Calculated properties

tetragonal Zn3S2Se [P-4m2]
functional: HSE06
unit cell volume (Z = 2): 249.0 Å³
volume per atom: 20.75 Å³

rhombohedral MgTi2TaO6 [R3]
functional: CHGNet 0.3.0 (machine-learned potential)
unit cell volume (hexagonal axes): 324.4 Å³
number of formula units Z: 3

monoclinic Ta15SnGeC14 [P21/m]
functional: r2SCAN
cell volume (62 atoms): 745.9 Å³

monoclinic CsKAgSb [P21/m]
functional: r2SCAN+rVV10
unit-cell volume: 294.3 Å³
number of formula units Z: 2

rhombohedral Pb2SSe [R-3m]
functional: PBE
unit cell volume (hexagonal axes): 342.0 Å³
number of formula units Z: 3

tetragonal lutetium tantalate [P-4m2]
functional: PET-OMat-S (machine-learned potential)
unit cell volume: 67.50 Å³
number of atoms in the cell: 6

Li2Tl2STe2Se [C2]
functional: optB88-vdW
unit cell volume: 484.2 Å³
number of atoms in the cell: 16
volume per atom: 30.26 Å³

monoclinic zinc phosphorus trisulfide [C2/m]
functional: r2SCAN
volume of the conventional unit cell: 415.6 Å³
number of formula units Z: 2

orthorhombic Lu2Ni2In [Cmmm]
functional: r2SCAN
unit cell volume (10 atoms): 190.3 Å³

orthorhombic Cu2Mn2GeTe4 [Fmm2]
functional: r2SCAN
cell volume V: 986.8 Å³
number of atoms in the cell: 36

cubic indium monofluoride [Pm-3m]
functional: r2SCAN
unit-cell volume (Z = 1): 36.10 Å³

tetragonal silver aluminum telluride [P-4m2]
functional: r2SCAN+rVV10
unit-cell volume: 120.9 Å³
number of atoms in the cell: 4

rhombohedral Zn5Sn [R32]
functional: PET-OMAD-S (machine-learned potential)
unit cell volume (hexagonal axes): 312.4 Å³
number of atoms in the cell: 18
volume per atom: 17.35 Å³

LuAuO2 [R-3m]
functional: r2SCANh
volume of the unit cell (hexagonal axes): 187.2 Å³
number of atoms in the cell: 12

cubic Mg3La [Fm-3m]
functional: PBEsol
cell volume: 409.4 Å³
number of atoms in the cell: 16
volume per atom: 25.59 Å³

cubic CsRbAgAuCl6 [F-43m]
functional: r2SCAN
unit cell volume: 1074 Å³
number of formula units Z: 4

monoclinic InGaCl6 [C2]
functional: LDA
volume of the conventional unit cell: 370.6 Å³
number of formula units Z: 2

cubic Zn3SnTe4 [Pm-3m]
functional: PET-MAD-S 1.6 (machine-learned potential)
unit cell volume (8 atoms): 205.4 Å³
volume per atom: 25.68 Å³

rhombohedral In3Ga2P4Sb [R3m]
functional: GFN1-xTB (tight binding)
unit cell volume (hexagonal axes): 776.7 Å³
number of formula units Z: 3
volume per atom: 25.89 Å³

monoclinic In4Ga3BN8 [Pm]
functional: PET-OMat-S (machine-learned potential)
unit cell volume: 208.2 Å³
number of formula units Z: 1
volume per atom: 13.01 Å³

tetragonal KLaSn2O6 [P4/mmm]
functional: PBEsol
volume of the unit cell (Z = 1): 134.0 Å³

PdNi7 [P-6m2]
functional: PBEsol
volume of the conventional unit cell: 88.10 Å³
number of formula units Z: 1

monoclinic HgZn2CdSSe3 [Cm]
functional: BEEF-vdW
unit-cell volume: 422.3 Å³
number of formula units Z: 2

LaAuSi [I-4m2]
functional: r2SCAN
cell volume V: 281.5 Å³
number of formula units Z: 4

MgBr2 [I-42d]
functional: PBEsol
cell volume V (12 atoms): 400.4 Å³

orthorhombic ordered Mg0.25Cd0.75S0.75Te0.25 [Pmn21]
functional: HSE06
remark: doubtful: two programs disagree under PBEsol
unit cell volume: 432.0 Å³
number of atoms in the cell: 16
volume per atom: 27.00 Å³

monoclinic fluorine [C2/m]
functional: r2SCAN+D3(BJ)
remark: doubtful
cell volume: 56.92 Å³
number of atoms in the cell: 4

trigonal Zn3SeTe2 [P3m1]
functional: Stillinger-Weber (force field)
unit cell volume: 317.8 Å³
number of formula units Z: 2
volume per atom: 26.48 Å³

orthorhombic Y2PtGa [Amm2]
functional: r2SCAN
conventional cell volume: 182.6 Å³
number of atoms in the cell: 8

trigonal HgCd5S2Te4 [P3m1]
functional: PET-OMat-S (machine-learned potential)
unit cell volume (12 atoms): 394.7 Å³
volume per atom: 32.89 Å³

TiPdSi [Pnma]
functional: r2SCAN
conventional cell volume: 176.3 Å³
number of atoms in the cell: 12

hexagonal LiAcOsH6 [P-6m2]
functional: r2SCAN
cell volume V (Z = 1): 93.24 Å³
volume per atom: 10.36 Å³